We ran HSE06 on CoInSn₂Te in No. 123 and found that its theoretical VBM–CBM gap is 0.00 eV. When C₁₄H₁₄ClNO₂S in No. 2 is calculated with HSE06, the theoretical VBM–CBM gap is 4.26 eV. When a two-dimensional crystal of Pd₂SeS₃ in No. 7 (2-layer slab) is calculated with rVV10, the theoretical VBM–CBM gap is 0.23 eV. When Ga2SiS in I-42d is calculated with r2SCAN, the theoretical VBM–CBM gap is 1.70 eV. We ran LC-ωPBE on CsSnI₃ in No. 62 (structure from r2SCAN with the rVV10 vdW correction) (remark: it relaxed far from the starting structure) and found that its theoretical VBM–CBM gap is 4.70 eV. We ran HSE06 on ZnInSbTe in No. 9 and found that its theoretical VBM–CBM gap is 1.08 eV. We ran r2SCAN on KCaCO₃F in No. 187 and found that its theoretical VBM–CBM gap is 4.96 eV. When Zr3MnFe8 in R3m is calculated with r2SCAN, the theoretical VBM–CBM gap is 0.00 eV. When HfZr₃Sb₄ in No. 156 is calculated with r2SCAN, the theoretical VBM–CBM gap is 0.00 eV. When C₁₅H₂₆Br₂N₂Zn in No. 1 is calculated with HSE06, the theoretical VBM–CBM gap is 6.02 eV. When Y₂Ni₂Zn in No. 71 is calculated with HSE06, the theoretical VBM–CBM gap is 0.00 eV. We ran GW (G0W0 from HSE06) on Ba₂AlTaO₆ in No. 225 and found that its theoretical VBM–CBM gap is 5.86 eV. When MoAlSi in P3212 is calculated with LDA, the theoretical VBM–CBM gap is 0.00 eV. When α-LiGaO₂ in No. 166 is calculated with DD-RSH-CAM with spin-orbit coupling, the theoretical VBM–CBM gap is 7.60 eV. As measured, LiGaO2 (orthorhombic, Pna21) has a band gap of 5.6 eV. We ran HSE06 on BaMgBr₄ in No. 88 and found that its theoretical VBM–CBM gap is 5.52 eV. We ran HSE06 on CaYbAg₂Bi₂ in No. 156 and found that its theoretical VBM–CBM gap is 0.08 eV.